formula; space group; method; result
NiPt2Au9; C2/m; PBEsol; cell volume (24 atoms) 387.5 Å³
NaZr2N3; Immm; PBEsol; "cell volume 145.1 Å³; number of atoms in the cell 12; volume per atom 12.09 Å³"